{"formula": "SrTiO3", "sg": "R-3c", "xc": "HSE06", "calculated band gap [eV]": 3.40, "experiment": "SrTiO3 (perovskite): band gap 3.2 eV (indirect, approximate)"}
{"formula": "NdAl2Ge2", "sg": "No. 164", "xc": "PBEsol, harmonic", "maximum lattice vibrational frequency at the PBEsol level [cm^-1]": 307, "PBEsol frequency of the most unstable phonon mode (negative, or 0 if no mode is unstable) [cm^-1]": 0, "lowest zone-centre optic phonon wavenumber calculated with PBEsol (negative when imaginary) [cm^-1]": 105, "average Ge vibrational frequency (PBEsol) [cm^-1]": 162, "one-dimensional root mean square displacement of germanium atoms at 298 K (PBEsol) [Å]": 0.087, "one-dimensional root mean square displacement of germanium atoms at 0 K (PBEsol) [Å]": 0.0421}
{"formula": "ordered InI0.5Cl0.5", "sg": "No. 166", "xc": "an optimally tuned hybrid (PBE-based, with a spin-orbit correction)", "min. direct gap minus E_g (optimally tuned hybrid DFT) [eV]": 0.21}
{"formula": "ThTaN3", "sg": "No. 221", "xc": "r²SCAN+rVV10", "mean atomic volume [Å³/atom]": 13.2}